Calculated properties

tetragonal ZrInSn₂ (P4/mmm) by LDA (VWN) => density of states within about 0.2 eV of the Fermi energy 0.563 states/eV per atom, Fermi velocity averaged over the Fermi surface 5.061 10⁵ m/s
monoclinic NbZn (P2₁/m), at the lattice parameters of MoZn by AM05 => density of states within about 0.2 eV of the Fermi energy 0.616 states/eV per atom
trigonal Ca₂PdAu₃In₂ (P3m1), (0001) biaxial strain, ε∥ = +2%, ε⊥ = 0 by HSE06 => density of states within about 0.2 eV of the Fermi energy 0.374 states/eV per atom
tetragonal Mn₄CoPtNi₄ (P4/m), +3% equibiaxial strain in (001) by HSE06 (remark: not the ground state) => density of states within about 0.2 eV of the Fermi energy 0.291 states/eV per atom, spin polarisation near the Fermi level -22.87 %, largest single-site spin moment (m_max) 3.949 μB
rhombohedral antimony by TASK => density of states within about 0.2 eV of the Fermi energy 0.033 states/eV per atom
cubic ScWV₄ (F4̄3m) by MS2 (remark: doubtful: the average over energy may be far from the value at the Fermi level itself, and can even change the other way) => density of states within about 0.2 eV of the Fermi energy 1.921 states/eV per atom
orthorhombic BaCu₃O₄ (Cmmm), +2% equibiaxial strain in (010) by PBEsol+D3(BJ) => density of states within about 0.2 eV of the Fermi energy 0.337 states/eV per atom, spin polarisation near the Fermi level 0.08 %, largest single-site spin moment (m_max) 0.211 μB
monoclinic ordered In₀.₅Ga₀.₅Bi (C2/m), +0.8% equibiaxial strain in (001) by LDA => density of states within about 0.2 eV of the Fermi energy 0.398 states/eV per atom
tetragonal URh₅Al₂ (I4/mmm) by LDA => density of states within about 0.2 eV of the Fermi energy 0.737 states/eV per atom
hexagonal BaCuGe (P6̄m2) by LDA => density of states within about 0.2 eV of the Fermi energy 0.816 states/eV per atom, Fermi velocity averaged over the Fermi surface 3.534 10⁵ m/s
rhombohedral BaPdLiIn (R3m) by HSE06 => density of states within about 0.2 eV of the Fermi energy 0.709 states/eV per atom, Fermi velocity averaged over the Fermi surface 4.362 10⁵ m/s
rhombohedral Ca₂TiBiO₆ (R3), at the lattice parameters of Ca₂SnBiO₆ by r2SCAN => density of states within about 0.2 eV of the Fermi energy 0.372 states/eV per atom
hcp ruthenium metal, +1.6% equibiaxial strain in (0001) by LDA => density of states within about 0.2 eV of the Fermi energy 0.774 states/eV per atom, Fermi velocity averaged over the Fermi surface 6.982 10⁵ m/s, E_strain 14.64 meV/atom, half-trace of the in-plane stress tensor (compression negative) 10.88 GPa
tetragonal W₂Ir₃Zn (P4/mmm) by optB86b-vdW => density of states within about 0.2 eV of the Fermi energy 0.481 states/eV per atom
monoclinic PtCoGeSi (Pm), at the lattice parameters of PtPdGeSi by r2SCAN => density of states within about 0.2 eV of the Fermi energy 0.304 states/eV per atom
tetragonal AlNb₂W₃ (P4/mmm) by TPSS => density of states within about 0.2 eV of the Fermi energy 0.711 states/eV per atom